Computed values

We ran r²SCAN+U on V(SeO₃)₂ (space group P2₁/c, no. 14) and found that its net spin moment is 0.11 μ_B/atom.
When ScZr₂Se (space group Cmcm, no. 63) is calculated with DFT-r2SCAN, the net spin moment is 0.00 μ_B/atom.
We ran DFT-r2SCAN on AgSb₂O₆ (space group C2/m, no. 12) and found that its net spin moment is 0.00 μ_B/atom.
We ran DFT-PBEsol on FePtNi₁₀ (space group C2/m, no. 12) ([010] axis strained by -2.4%, remaining dimensions unchanged) and found that its net spin moment is 0.77 μ_B/atom.
When Rb2MgMnH6 (space group P-3m1) is calculated with DFT-r2SCAN, the net spin moment is 0.00 μ_B/atom.
We ran r²SCAN+rVV10 on Ba₂EuI₆ (space group P6̄2m, no. 189) and found that its net spin moment is 0.78 μ_B/atom.
We ran r²SCAN+U on Cu₂MnF₈ (space group I4̄2m, no. 121) and found that its net spin moment is 0.00 μ_B/atom.
When Hf₂Fe₇ (space group C2/m, no. 12) is calculated with DFT-PBEsol, the net spin moment is 1.45 μ_B/atom.
When Mo₃Al₂GeSi₃ (space group C2, no. 5) is calculated with r²SCAN+rVV10, the net spin moment is 0.00 μ_B/atom.
When As₄S₄ (space group C2/c, no. 15) is calculated with r²SCAN+rVV10, the net spin moment is 0.00 μ_B/atom.
When Hf₂Fe₃Ru (space group P6₃/mmc, no. 194) is calculated with DFT-r2SCAN, the net spin moment is 1.03 μ_B/atom.
When orthorhombic perovskite SrNbO₃ is calculated with DFT-r2SCAN, the net spin moment is 0.00 μ_B/atom.
We ran DFT-r2SCAN on CaTiAu2Sn2 (space group I-42d) and found that its net spin moment is 0.00 μ_B/atom.
When BaRh₂ (space group Fd3̄m, no. 227) is calculated with DFT-r2SCAN, the net spin moment is 0.17 μ_B/atom.
We ran r²SCAN+U on Cs₂Cu₃ZrF₁₂ (space group P2₁/m, no. 11) and found that its net spin moment is 0.00 μ_B/atom.
We ran DFT-r2SCAN on V₂₀FeSi₄C₇ (space group Cmm2, no. 35) (remark: the magnetic order is undecided) and found that its net spin moment is 0.05 μ_B/atom.
We ran DFT-r2SCAN on Na₂AlF₆ (space group P2₁/c, no. 14) and found that its net spin moment is 0.11 μ_B/atom.
We ran DFT-r2SCAN on Ti₂Ni₂RhPtAl₂ (space group P4̄m2, no. 115) and found that its net spin moment is 0.00 μ_B/atom.
When MoAl2 (space group Fddd) is calculated with DFT-r2SCAN, the net spin moment is 0.00 μ_B/atom.
When K₃Cu₂FeCl₉ (space group C2/m, no. 12) is calculated with r²SCAN+U, the net spin moment is 0.00 μ_B/atom.
We ran DFT-HSE06 on Ru₂CoSi (space group F4̄3m, no. 216) (at the lattice parameters of Fe₂CoSi) and found that its net spin moment is 1.07 μ_B/atom.
We ran r²SCAN+U on ZnMoF₅ (space group P2₁/c, no. 14) and found that its net spin moment is 0.43 μ_B/atom.
When Cu2MgAlS4 (space group I-42m) is calculated with DFT-r2SCAN, the net spin moment is 0.12 μ_B/atom.
When TlBiO₃ (space group Pca2₁, no. 29) is calculated with r²SCAN+rVV10, the net spin moment is 0.00 μ_B/atom.